HgO4Si2 (No. 166) by HSE → total spin moment 0.00 μB per formula unit
LiNbO3-type LiO3Ta by r2SCAN+D4 → total spin moment 0.00 μB per formula unit
LiLu5S8 (No. 12) by r²SCAN → total spin moment 0.00 μB per formula unit
GeTi (No. 198) by r²SCAN → total spin moment 0.00 μB per formula unit
Fe6ZnGe (P4/mmm) by r²SCAN (remark: another spin order may be lower) → total spin moment 14.71 μB per formula unit
AsMn4NaSe3 (No. 25) by r²SCAN → total spin moment 0.00 μB per formula unit
CaLu2N4Zr (No. 42) by r²SCAN → total spin moment 0.00 μB per formula unit
AgGdRaTe3 (No. 63) by r2SCAN+rVV10 → total spin moment 0.00 μB per formula unit